DFT results

compound, space group, functional, unit cell volume [Å³], number of formula units Z, volume per atom [Å³]
PtAg3, C2/m, HISS, 134.6, 2, 16.82